DFT results

1. C₁₅H₁₂Br₂N₂O₃ in Cc: r²SCAN+rVV10 with HSE06 band edges p-type doping limit above the VBM 1.32 eV